LDA run on ordered Cd0.5Zn0.5Te [#166] finished: volume of the unit cell (hexagonal axes, 12 atoms) = 292.6 Å³
PBEsol run on Co4Pd [#139] finished: unit-cell volume = 113.7 Å³, number of atoms in the cell = 10, volume per atom = 11.37 Å³
r2SCAN run on Mn2NiGe [#123] finished: unit cell volume = 53.21 Å³, number of formula units Z = 1
PBEsol run on Mg2HgSSe2 [I-4m2] finished: volume of the conventional unit cell (12 atoms) = 309.0 Å³
r2SCAN run on half-Heusler ZrCoSb finished: cell volume V = 223.1 Å³, number of formula units Z = 4
r2SCAN run on ferroelectric PbBi2Nb2O9 finished: unit-cell volume = 789.0 Å³, number of atoms in the cell = 56
r2SCAN run on ordered Cd0.2Zn0.8O [#12] finished: unit cell volume (20 atoms) = 207.9 Å³
r2SCAN+U run on KY2CuO4 [P-3m1] finished: volume of the conventional unit cell = 125.4 Å³, number of atoms in the cell = 8, volume per atom = 15.68 Å³
r2SCAN run on Fe3MnB2 [#42] finished: unit cell volume (Z = 4) = 224.1 Å³
r2SCAN run on SrAu4Sb4 [#87] finished: conventional cell volume = 499.9 Å³, number of formula units Z = 2, volume per atom = 27.77 Å³
r2SCAN+rVV10 run on Pb3InS3Br [P3m1] finished: volume of the conventional unit cell = 226.8 Å³, number of atoms in the cell = 8, volume per atom = 28.35 Å³
r2SCAN run on ordered Al0.6In0.4P0.6Sb0.4 [#8] finished: cell volume (20 atoms) = 518.1 Å³, volume per atom = 25.91 Å³
PBEsol run on hexagonal Ni2In [#194] finished: unit cell volume = 80.42 Å³, number of atoms in the cell = 6
PET-OMat-S (machine-learned potential) run on ordered KLiHf0.5Ti0.5N2 [#121] finished: volume of the unit cell (20 atoms) = 330.5 Å³
LDA run on Ba2CuZn4Ge3 [#115] finished: cell volume V = 196.4 Å³, number of formula units Z = 1
r2SCAN run on YPd2Zn [#194] finished: unit cell volume = 148.4 Å³, number of atoms in the cell = 8, volume per atom = 18.55 Å³